Simulation summary

crystal, symmetry, case, functional, remark, result
Sn2P2S6, P21/c, -, r2SCAN, -, "electrons per atom (filled shells, Sn 5s) 1.9; band centre from the valence band top (filled shells, Sn 5s) -4.95 eV; electrons per atom (filled shells, Sn 5p) 1.5; electrons per atom (filled shells, P 3p) 2.9; electrons per atom (filled shells, S 3p) 4.5; band centre from the valence band top (filled shells, S 3p) -2.61 eV"
Yb4Mg3H14, P-62m, holes, r2SCAN with spin–orbit coupling, "The undoped crystal's own electrons and holes change the coefficient by 10 μV/K or more up to 10¹⁹ per cm³ at 300 K, up to 10²¹ at 600 K and up to 10²¹ at 900 K, and the second set's often at heavier doping and lower temperature too. Those values, of which some even have their sign reversed, hang on the gap, and on giving electrons and holes the same relaxation time. r2SCAN usually makes a gap too narrow. HSE06 gives these bands a gap of 1.83 eV; The holes are so heavy that they may hop rather than move in bands, which the calculation assumes", Seebeck coefficient at 300 K (doping 1e+18 per cm³) -688 μV/K; Seebeck coefficient at 300 K (doping 1e+19 per cm³) 195 μV/K; Seebeck coefficient at 300 K (doping 1e+20 per cm³) 503 μV/K; Seebeck coefficient at 300 K (doping 1e+21 per cm³) 312 μV/K
NbSnS2Se2, "P-6m2, no. 187", at 0.5 GPa, LDA, -, lowest optical phonon at the zone centre (negative if imaginary) 43.97 cm⁻¹
CsMoH2Br8, "P-1, no. 2", -, r2SCAN+U+rVV10, -, net magnetic moment 0.1 μB/atom
InIrSe3, C2/m, at 300 K, r2SCAN, -, cubic forces at classical thermal displacements percent of harmonic 15; four phonon percent of heat carrying phonons scattering 6; tunnelling percent of conductivity 1
La5Ni6In11, Cmmm, -, r2SCAN, -, formation energy -0.5 eV/atom
V5MoAl2, "P-4m2, no. 115", -, r2SCAN, -, volume 14 Å³/atom
Y4Ni3Pt, "Pm, no. 6", -, r2SCAN, -, resistivity times mean free path along worst axis 25.5 ×10⁻¹⁶ Ω m²
VW2Mo, "Immm, no. 71", -, r2SCAN, -, formation energy -0.1 eV/atom
Ba2IrO3, Immm, -, SG4, -, density of states within about 0.2 eV of the Fermi level 0.270 states/eV per atom
Sn7Ge6Si, "R3m, no. 160", -, PET-MAD-S 1.6 (machine-learned potential), -, elastic constant C44 23.08 GPa; Poisson's ratio (Hill average) 0.284; Vickers hardness (empirical estimate) 3.837 GPa; longitudinal speed of sound in a polycrystal 3.978 km/s; transverse speed of sound in a polycrystal 2.184 km/s; elastic Debye temperature 236.4 K
Mg3HgTe4, "P-43m, no. 215", -, r2SCAN+rVV10, -, "largest coupling of a longitudinal thickness vibration 0.4 %; largest longitudinal piezoelectric strain coefficient 4.2 pC/N; largest longitudinal piezoelectric stress coefficient 0.16 C/m²; largest transverse coefficient e31,f of a clamped film 0.14 C/m²; largest longitudinal piezoelectric voltage coefficient 46.8 mV m/N; largest harvesting figure e31,f²/ε 0.2 GPa"